{"formula": "Ti2GaN", "sg": "P63/mmc", "case": "(10-12) surface", "xc": "DFT-r2SCAN", "work function [eV]": 3.56}
{"formula": "CoCuGe2", "sg": "Pmn21", "case": "(100) surface, 7.1 Å film", "xc": "DFT-PBE", "work function [eV]": 4.52}